DFT results

Crystal; Space group; Method; Remark; Result
Co₃Ni₃Sn₂; R3m, #160; BEEF-vdW; -; formation energy 0.01 eV per atom
GaCrAsO₆; P4₂nm, #102; r2SCAN+U; "has imaginary modes; without LO-TO splitting"; ω_max(Γ) 818 1/cm